Computed values

Crystal & Space group & Case & Functional & Remark & Result \\
\hline
LiZr2Te4 (lithium zirconium telluride) & C2/m & - & r2SCAN+rVV10 & - & E_form -1.11 eV/atom \\
ScB3O6 & C2 & - & HSE06 & - & calculated energy gap 6.21 eV \\
KUS3 & I4/mcm & - & r2SCAN & - & modulus of rigidity (G) 29 GPa; modulus of elasticity 73 GPa \\
YNbSn intermetallic & P4/nmm & - & r2SCAN & - & real part of the dielectric function at 633 nm 6.4; imaginary permittivity ε″ at 633 nm 18 \\
R-3c Ga2O3 (10-11)/Pnma SrCaGe (100) heterostructure & - & - & r2SCAN+rVV10 with HSE06 band edges & - & band offset VBM(Ga2O3) − VBM(SrCaGe) -3.87 eV; band offset CBM(Ga2O3) − CBM(SrCaGe) -0.0911 eV \\
Ti2S3 (titanium sesquisulfide) & P-31c & - & r2SCAN & - & C11 165 GPa; C12 37.7 GPa; C13 52.8 GPa; C33 150 GPa; C44 70.3 GPa; C15 3.8 GPa \\
C7H5KOS (potassium thiobenzoate) & C2/c & electron transport & r2SCAN with spin–orbit coupling & - & S (900 K, doping 1e+18 cm⁻³) -720 μV K⁻¹; S (900 K, doping 1e+19 cm⁻³) -521 μV K⁻¹; S (900 K, doping 1e+20 cm⁻³) -324 μV K⁻¹; S (900 K, doping 1e+21 cm⁻³) -138 μV K⁻¹ \\
Ca2NiRhO6 (calcium nickel rhodium oxide) & P2_1/c & - & r2SCAN+U & - & zz component of the Ca electric-field-gradient tensor in its principal axis system -2.23 ×10²¹ V/m²; electric field gradient asymmetry η at the calcium nucleus 0.32; magnitude of C_Q(Ca) 2.20 MHz; highest NQR transition frequency for Ca 0.466 MHz; zz component of the Ni electric-field-gradient tensor in its principal axis system -1.23 ×10²¹ V/m²; electric field gradient asymmetry η at the nickel nucleus 0.26 \\
CsBrF2 & Pnnm & - & HSE06+BSE & - & exciton binding energy (lowest direct state) 3.850 eV; E_opt (first bright exciton) 4.259 eV \\
CsCoAlF6 & Imma & - & HSE06 & - & total magnetic moment per atom 0.00 μB per atom \\
cubic cesium lead trichloride & Pm-3m & - & r2SCAN & - & calculated lowest direct band-gap energy E_dir 2.475 eV \\
Bi2CoFeO6 (bismuth cobalt iron oxide) & P4mm & - & r2SCAN & - & Néel point 434 K; T_MFA 749 K; Curie–Weiss temperature -784 K; spin wave (SW) bandwidth W_SW 109 meV; spin-wave velocity v_sw (maximum) 33 km/s; minimum spin-wave velocity 16 km/s \\
Li4TaNb3O12 & R3 & Zr on Nb's site & r2SCAN, against HSE06's band edges & - & E_C − E_D 4.00 eV; depth of the deepest CTL from the closest band edge 1.04 eV; E_A − E_V 1.04 eV; classical energy barrier to non-radiative capture at the defect 1.33 eV; photon energy at the acceptor emission maximum 2.70 eV \\
BaNbAs (barium niobium arsenide) & P4/nmm & - & r2SCAN+rVV10 & - & zz component of the Ba electric-field-gradient tensor in its principal axis system -9.88 ×10²¹ V/m²; electric field gradient asymmetry η at the barium nucleus 0.00; magnitude of C_Q(Ba) 56.4 MHz; highest NQR transition frequency for Ba 28.2 MHz; zz component of the Nb electric-field-gradient tensor in its principal axis system 3.95 ×10²¹ V/m²; electric field gradient asymmetry η at the niobium nucleus 0.00 \\
Al5O3N3 & Pmm2 & - & HSE06 & - & calculated energy gap 5.04 eV \\
Sr2CuSi (strontium copper silicide) & P2_1/m & - & r2SCAN & the magnetic order is undecided & maximum magnetic moment on an individual atom 0.04 μB; saturation magnetization 0.04 T; magnitude of the spin polarization at the Fermi level 18 % \\
Bi3SbS4Te2 & Cm & - & rVV10 & - & E_form -0.39 eV/atom \\
Sc9GaAl2 intermetallic & P4/mmm & - & r2SCAN & - & total magnetic moment per atom 0.45 μB per atom \\
Ca3Cu4Zn4 & I-43m & - & r2SCAN & - & calculated energy gap 0.00 eV \\
Cd3Hg2Te5 & R3m & - & SCAN0 & - & calculated energy gap 1.17 eV \\
ordered ZnSe0.25S0.75 & R3m & - & r2SCAN & - & c_v at 298 K 0.418 kJ/(kg K) \\
C15H13N3O4 & P21 & - & r2SCAN+rVV10 & - & effective mass of electrons along the crystallographic b axis 2.2 m₀; a-axis electron effective mass 13 m₀ \\
BC2As & I-42d & - & r2SCAN & - & V/N 9.0 Å³ per atom \\
BaPd4O8 (barium palladium oxide) & R-3m & - & r2SCAN & - & C11 186 GPa; C12 69.0 GPa; C13 42.4 GPa; C33 98.6 GPa; C44 16.0 GPa; C14 -5.1 GPa \\
α-titanium nitride bromide & Pmmn & electron transport & r2SCAN with spin–orbit coupling & The undoped crystal's own electrons and holes change the coefficient by 10 μV/K or more up to 10¹⁸ per cm³ at 900 K, and the second set's often at heavier doping and lower temperature too. Those values hang on the gap, and on giving electrons and holes the same relaxation time. r2SCAN usually makes a gap too narrow. HSE06 gives these bands a gap of 1.61 eV & peak τ-scaled power factor σS²/τ at 300 K 6.7 ×10¹⁰ W/(m K² s); peak τ-scaled power factor σS²/τ at 600 K 12 ×10¹⁰ W/(m K² s); peak τ-scaled power factor σS²/τ at 900 K 17 ×10¹⁰ W/(m K² s) \\
FrNa5P2 & Immm & - & r2SCAN+rVV10 shifted to the HSE06 gap & - & calculated absorption threshold measured from the band-gap energy 0.11 eV; E_onset (direct absorption, α = 10/μm) 1.85 eV; optical absorption coefficient for vertical transitions at a wavelength of 589 nm 15 per μm; photovoltaic efficiency limit of a 0.5 μm film from direct optical transitions 13.6 % \\
Ba4Fe3Se10 (barium iron selenide) & P2_1/c & - & r2SCAN+rVV10 & - & NN Fe–Se separation 2.40 Å; Se–Se nearest-neighbor distance 2.47 Å; Fe–Fe nearest-neighbor distance 2.64 Å; NN Ba–Se separation 3.25 Å \\
HfTi2Te4 (hafnium titanium telluride) & C2/m & - & r2SCAN+rVV10 & - & DOS-weighted average of E − E_F over occupied Te 5p states -3.81 eV \\
EuMgZnAl intermetallic & F-43m & at 1.5 GPa & HSE06 & - & average DOS within approximately ±0.2 eV of the Fermi level 0.300 states/eV per atom; degree of spin polarisation around E_F 14.45 %; maximum local spin moment 6.910 μB \\
Rb2U3O8(TeO3)2 & P-1 & mobile holes (h⁺) & HSE06 with spin–orbit coupling & - & S (600 K, doping 1e+18 cm⁻³) 698 μV K⁻¹; S (600 K, doping 1e+19 cm⁻³) 500 μV K⁻¹; S (600 K, doping 1e+20 cm⁻³) 302 μV K⁻¹; S (600 K, doping 1e+21 cm⁻³) 104 μV K⁻¹ \\
ordered Ga0.75Al0.25P0.25As0.75 & Pmm2 & +0.5% biaxial strain in the (001) plane & PBEsol & - & lowest Γ-point phonon frequency excluding acoustic modes (imaginary reported as negative) 71.51 cm-1 \\
BaZn4Sn3 intermetallic & P4/mmm & - & r2SCAN & - & ħω_p (intraband, unscreened) 4.07 eV; minimum unscreened ħω_p over polarizations 3.25 eV; first (lowest) plasmon energy 11.76 eV; −ε_1/ε_2 at 633 nm 0.01; α_s (opaque sample) 39 %; luminous transmittance T_lum for a 10 nm thin film 22 % \\